Calculated properties

compound, symmetry, system, method, remark, result
Si, -, "migration of the Ga(Si)–V(Si) pair, q=-1, unpaired electrons: 2", RPA+ on r²SCAN's orbitals, The program warned of lost_moment; this method missed its lab check, three-dimensional diffusion barrier 1.14 eV
C4H12Cl4N2Pt, Cmce, -, r²SCAN+rVV10, -, mean Bader basin volume V_Bader of N 10.4 Å3; mean Bader basin volume V_Bader of H 5.1 Å3; mean Bader basin volume V_Bader of Pt 21.9 Å3; mean Bader basin volume V_Bader of C 7.8 Å3; mean Bader basin volume V_Bader of Cl 30.4 Å3
FeP2(101) [Pnnm]/CdS(100) [F-43m] heterojunction, -, -, r²SCAN+rVV10 with HSE06 band edges, -, valence band offset ΔE_v (positive if lower in the substrate) 0.609 eV; conduction band offset ΔE_c (positive if lower in the substrate) 0.114 eV
Gd2Ag2SeS3, Cm, -, hybrid DFT (HSE06), -, calculated electronic band gap 2.03 eV
MgZn2TeO6, C2/c, at a temperature of 300 K, DFT (r2SCAN), -, lattice thermal conductivity (k_L) 12 W/m-K; isotopically pure lattice thermal conductivity 12 W/m-K; lattice thermal conductivity at a grain size of 100 nm 5.5 W/m-K; lattice thermal diffusivity α_L 4.4 mm²/s; isochoric heat capacity per unit volume 2.70 MJ/(m³ K); anharmonic phonon linewidth as a percentage of phonon frequency (weighted by heat capacity) 1.4
LaGdH2Cl4, P-6m2, -, r²SCAN+rVV10, -, E_hull 32 meV per atom; atomization energy per atom 4.41 eV atom⁻¹; crystal density 4.28 g/cm³
Pb6Se5, C2/m, electrons in the conduction band, HSE06 + spin-orbit coupling, -, absolute Seebeck coefficient S(T = 600 K) at doping level N = 1e+18 cm⁻³ -15 μV/K; absolute Seebeck coefficient S(T = 600 K) at doping level N = 1e+19 cm⁻³ -16 μV/K; absolute Seebeck coefficient S(T = 600 K) at doping level N = 1e+20 cm⁻³ -26 μV/K; absolute Seebeck coefficient S(T = 600 K) at doping level N = 1e+21 cm⁻³ -49 μV/K
Ga2Al2N3As, Cmm2, lattice fixed to that of Ga2Al2N3P, DFT (r2SCAN), without LO-TO splitting, highest-frequency Γ mode without LO–TO splitting 610 1/cm